formula, symmetry, functional, result
AuLaSb2, No. 139, r²SCAN+rVV10, principal EFG component Vzz at the La site 1.40 ×10²¹ V/m²; asymmetry parameter of the electric field gradient at La 0.00; magnitude of e²qQ/h at the La site 6.99 MHz; highest La NQR frequency 1.50 MHz
Zn2Ba3Sb2As2, No. 12, r²SCAN+rVV10, principal EFG component Vzz at the Zn site 1.82 ×10²¹ V/m²; asymmetry parameter of the electric field gradient at Zn 0.40; magnitude of e²qQ/h at the Zn site 5.36 MHz; highest Zn NQR frequency 1.56 MHz; principal EFG component Vzz at the Sb site 36.0 ×10²¹ V/m²; asymmetry parameter of the electric field gradient at Sb 0.52
AlPt6Ni2, No. 12, r²SCAN, principal EFG component Vzz at the Ni site 2.40 ×10²¹ V/m²; asymmetry parameter of the electric field gradient at Ni 0.73; magnitude of e²qQ/h at the Ni site 9.40 MHz; highest Ni NQR frequency 5.11 MHz; principal EFG component Vzz at the Al site -1.81 ×10²¹ V/m²; asymmetry parameter of the electric field gradient at Al 0.52
Sr8MgGa2, C2/m, r²SCAN, principal EFG component Vzz at the Ga site 5.62 ×10²¹ V/m²; magnitude of e²qQ/h at the Ga site 23.2 MHz; highest Ga NQR frequency 11.9 MHz
Sr3Ba3As2P4, No. 189, r²SCAN+rVV10, principal EFG component Vzz at the Ba site -6.03 ×10²¹ V/m²; asymmetry parameter of the electric field gradient at Ba 0.46; magnitude of e²qQ/h at the Ba site 34.4 MHz; highest Ba NQR frequency 17.8 MHz; principal EFG component Vzz at the Sr site -1.93 ×10²¹ V/m²; asymmetry parameter of the electric field gradient at Sr 0.81
ThCr2Si2-type Ir2SmSi2, -, r²SCAN, principal EFG component Vzz at the Si site 0.88 ×10²¹ V/m²; asymmetry parameter of the electric field gradient at Si 0.00
Ga2Ni4Y2La, No. 12, r²SCAN, principal EFG component Vzz at the Ga site 8.42 ×10²¹ V/m²; asymmetry parameter of the electric field gradient at Ga 0.29; magnitude of e²qQ/h at the Ga site 34.8 MHz; highest Ga NQR frequency 17.7 MHz
Cd2Au4La, No. 139, r²SCAN, principal EFG component Vzz at the La site -2.15 ×10²¹ V/m²; asymmetry parameter of the electric field gradient at La 0.00; magnitude of e²qQ/h at the La site 10.7 MHz; highest La NQR frequency 2.29 MHz; asymmetry parameter of the electric field gradient at Cd 0.00
Tl3Fr2F5, No. 12, r²SCAN, principal EFG component Vzz at the Fr site 3.88 ×10²¹ V/m²; asymmetry parameter of the electric field gradient at Fr 0.16
FeMnV4, No. 12, r²SCAN, principal EFG component Vzz at the Mn site -2.60 ×10²¹ V/m²; asymmetry parameter of the electric field gradient at Mn 0.42; magnitude of e²qQ/h at the Mn site 20.7 MHz; highest Mn NQR frequency 6.02 MHz; principal EFG component Vzz at the Fe site -3.00 ×10²¹ V/m²; asymmetry parameter of the electric field gradient at Fe 0.53
BaTaO2N, P4/mmm, r²SCAN, principal EFG component Vzz at the Ba site 8.96 ×10²¹ V/m²; asymmetry parameter of the electric field gradient at Ba 0.00; magnitude of e²qQ/h at the Ba site 51.1 MHz; highest Ba NQR frequency 25.6 MHz; principal EFG component Vzz at the Ta site -45.4 ×10²¹ V/m²; asymmetry parameter of the electric field gradient at Ta 0.00
IrRhRuMo, No. 47, r²SCAN, principal EFG component Vzz at the Mo site 1.07 ×10²¹ V/m²; magnitude of e²qQ/h at the Mo site 0.568 MHz; highest Mo NQR frequency 0.160 MHz; principal EFG component Vzz at the Ru site -2.20 ×10²¹ V/m²; asymmetry parameter of the electric field gradient at Ru 0.67
VAg2F6, No. 136, r²SCAN+U, principal EFG component Vzz at the Ag site -3.58 ×10²¹ V/m²; asymmetry parameter of the electric field gradient at Ag 0.99; principal EFG component Vzz at the V site 8.27 ×10²¹ V/m²; asymmetry parameter of the electric field gradient at V 0.11; magnitude of e²qQ/h at the V site 10.4 MHz; highest V NQR frequency 2.22 MHz
C17H17NO2S, No. 4, r²SCAN+rVV10, principal EFG component Vzz at the N site -7.43 ×10²¹ V/m²; asymmetry parameter of the electric field gradient at N 0.32; magnitude of e²qQ/h at the N site 3.67 MHz; highest N NQR frequency 3.04 MHz; principal EFG component Vzz at the S site -26.6 ×10²¹ V/m²; asymmetry parameter of the electric field gradient at S 0.61
NbMoGaC, P-3m1, r²SCAN, principal EFG component Vzz at the Nb site 4.63 ×10²¹ V/m²; asymmetry parameter of the electric field gradient at Nb 0.00; magnitude of e²qQ/h at the Nb site 35.8 MHz; highest Nb NQR frequency 5.97 MHz; principal EFG component Vzz at the Mo site -0.34 ×10²¹ V/m²; asymmetry parameter of the electric field gradient at Mo 0.00
tetragonal Ruddlesden-Popper Hf2Sr3O7, No. 139, r²SCAN, principal EFG component Vzz at the Hf site -0.089 ×10²¹ V/m²; asymmetry parameter of the electric field gradient at Hf 0.00; magnitude of e²qQ/h at the Hf site 7.26 MHz; highest Hf NQR frequency 1.56 MHz